Simulation summary

[r²SCAN] K2ThF6 [P-62m]: vibrational entropy (50 K) = 24.3 J/(mol K), vibrational entropy (100 K) = 79.2 J/(mol K), vibrational entropy (200 K) = 182.7 J/(mol K), vibrational entropy (298 K) = 259.2 J/(mol K), vibrational entropy (600 K) = 407.7 J/(mol K), vibrational entropy (1000 K) = 520.2 J/(mol K)
[r²SCAN] Ba3Pt7B2 [R-3m]: energy above hull = 0.0 meV/atom, cohesive energy = 5.61 eV/atom, states at Fermi level = 0.21 per eV per atom, unenhanced Sommerfeld coefficient = 5.9 mJ/(mol K²), density = 13.44 g/cm³, formation energy with spin-orbit coupling = -0.720 eV/atom
[r²SCAN] Ba3PtGa3 [C2/m]: energy above hull = 77 meV/atom, cohesive energy = 3.50 eV/atom, states at Fermi level = 0.46 per eV per atom, unenhanced Sommerfeld coefficient = 7.49 mJ/(mol K²), density = 6.25 g/cm³, formation energy with spin-orbit coupling = -0.590 eV/atom
[r²SCAN] orthorhombic CrCo5 [Amm2]: energy above hull = 166 meV/atom, cohesive energy = 4.35 eV/atom, states at Fermi level = 0.86 per eV per atom, unenhanced Sommerfeld coefficient = 12.18 mJ/(mol K²), density = 8.84 g/cm³
[PBEsol+DMFT] Ni4Mg3In5 [P-43m]: electronic heat capacity coefficient γ = 22.03 mJ/(mol K²)
[r2SCAN+rVV10] Sr4SbP2 [I-42d]: energy above hull = 84 meV/atom, cohesive energy = 3.73 eV/atom, states at Fermi level = 0.85 per eV per atom, unenhanced Sommerfeld coefficient = 14.00 mJ/(mol K²), density = 4.17 g/cm³, formation energy with spin-orbit coupling = -1.206 eV/atom
[r²SCAN] orthorhombic Cr2Ni3Rh3 [Pmmm]: energy above hull = 32 meV/atom, cohesive energy = 4.72 eV/atom, states at Fermi level = 0.88 per eV per atom, unenhanced Sommerfeld coefficient = 16.56 mJ/(mol K²), density = 9.83 g/cm³
[r²SCAN] monoclinic Mg2HfO4 [C2/m]: isochoric heat capacity (50 K) = 14.7 J/(mol K), isochoric heat capacity (100 K) = 44.8 J/(mol K), isochoric heat capacity (200 K) = 98.7 J/(mol K), isochoric heat capacity (298 K) = 129.5 J/(mol K), isochoric heat capacity (600 K) = 161.0 J/(mol K), isochoric heat capacity (1000 K) = 169.4 J/(mol K)
[r2SCAN+rVV10] Cs2NaYbI6 [Fm-3m]: energy above hull = 15 meV/atom, cohesive energy = 2.95 eV/atom, states at Fermi level = 0.63 per eV per atom, unenhanced Sommerfeld coefficient = 14.8 mJ/(mol K²), density = 4.64 g/cm³, formation energy with spin-orbit coupling = -1.585 eV/atom
[r²SCAN] Cu4TiTe4 [I-42m]: isochoric heat capacity (50 K) = 89.1 J/(mol K), isochoric heat capacity (100 K) = 162.0 J/(mol K), isochoric heat capacity (200 K) = 204.3 J/(mol K), isochoric heat capacity (298 K) = 215.1 J/(mol K), isochoric heat capacity (600 K) = 222.3 J/(mol K), isochoric heat capacity (1000 K) = 223.2 J/(mol K)
[r²SCAN] tetragonal Hf4TaZn3 [P4/mmm]: energy above hull = 47 meV/atom, cohesive energy = 4.88 eV/atom, states at Fermi level = 0.64 per eV per atom, unenhanced Sommerfeld coefficient = 12.08 mJ/(mol K²), density = 12.31 g/cm³, formation energy with spin-orbit coupling = -0.155 eV/atom
[r²SCAN] tetragonal Ba2CuGe2O7 [P-421m]: isochoric heat capacity (50 K) = 64 J/(mol K), isochoric heat capacity (100 K) = 127 J/(mol K), isochoric heat capacity (200 K) = 198 J/(mol K), isochoric heat capacity (298 K) = 236 J/(mol K), isochoric heat capacity (600 K) = 278 J/(mol K), isochoric heat capacity (1000 K) = 292 J/(mol K)
[PET-OMAD-S (machine-learned potential)] cotunnite (PbCl2) [Pnma], at 8 GPa: lowest optical phonon at the zone centre (negative if imaginary) = 35.29 cm⁻¹, mean linear thermal expansion coefficient at 300 K = 16.74 10⁻⁶/K, mean Grüneisen parameter at 300 K = 2.005, heat capacity at constant pressure at 300 K = 73.50 J/(mol K), entropy at 298.15 K = 116.16 J/(mol K); vs lab value: PbCl2 (Pnma) at ambient pressure: linear thermal expansion coefficient 31 10⁻⁶/K (293 to 393 K), heat capacity 77.1 J/(mol K) (298 K), standard entropy 32.6 cal/(mol K) (single crystal, 298 K)
[GGA-PBEsol] cubic LaO [Fm-3m]: mean linear thermal expansion coefficient at 300 K = 9.614 10⁻⁶/K, mean Grüneisen parameter at 300 K = 1.785, heat capacity at constant pressure at 300 K = 46.12 J/(mol K), entropy at 298.15 K = 56.58 J/(mol K)
[r²SCAN] tetragonal Ni9CuGa2 [P4/mmm]: energy above hull = 27 meV/atom, cohesive energy = 4.45 eV/atom, states at Fermi level = 0.68 per eV per atom, unenhanced Sommerfeld coefficient = 19.2 mJ/(mol K²), density = 9.23 g/cm³
[PBEsol+DMFT] tetragonal Ni3Zn [I4/mmm]: electronic heat capacity coefficient γ = 29.784 mJ/(mol K²)
[r2SCAN+rVV10, harmonic] tetragonal InO [I4/mmm]: ratio of the lowest phonon gap's upper edge to its lower (1 if there is no gap) by r2SCAN = 1.16, zero-point energy by r2SCAN = 52.9 meV per atom, vibrational entropy at 298 K by r2SCAN = 49.8 J/(mol K)
[PET-MAD, harmonic, at constant volume, on a structure that the potential relaxed and DFT didn't] AuGeNbO5 [P3]: harmonic heat capacity at 298 K by a learned potential = 152.0 J/(mol K)
[r²SCAN] monoclinic Sc3Zr2 [C2/m]: energy above hull = 36 meV/atom, cohesive energy = 4.67 eV/atom, states at Fermi level = 0.82 per eV per atom, unenhanced Sommerfeld coefficient = 9.70 mJ/(mol K²), density = 4.36 g/cm³
[r²SCAN] tetragonal YbBi2O4Cl [P4/mmm]: isochoric heat capacity (50 K) = 47.2 J/(mol K), isochoric heat capacity (100 K) = 92.8 J/(mol K), isochoric heat capacity (200 K) = 145.6 J/(mol K), isochoric heat capacity (298 K) = 169.6 J/(mol K), isochoric heat capacity (600 K) = 191.2 J/(mol K), isochoric heat capacity (1000 K) = 196.0 J/(mol K)
[PBEsol+DMFT] monoclinic CoNi5 [P2/m], (001)-oriented surface, 12.0 Å slab: electronic heat capacity coefficient γ = 153.48 mJ/(mol K²)
[r²SCAN] cubic Co21Ga2B6 [Fm-3m]: energy above hull = 33 meV/atom, cohesive energy = 5.01 eV/atom, states at Fermi level = 0.89 per eV per atom, unenhanced Sommerfeld coefficient = 60.9 mJ/(mol K²), density = 8.53 g/cm³
[r²SCAN] Pb-doped PtBi2 (Pb on 5/16 Bi sites): volume change on forming from the elements = -7.98 %, heat of formation = -0.246 eV/atom, energy above competing phases = 0.016 eV/atom
[r²SCAN] monoclinic Y2Co2GeSiC [Cm]: energy above hull = 25 meV/atom, cohesive energy = 5.49 eV/atom, states at Fermi level = 0.49 per eV per atom, unenhanced Sommerfeld coefficient = 8.12 mJ/(mol K²), density = 6.19 g/cm³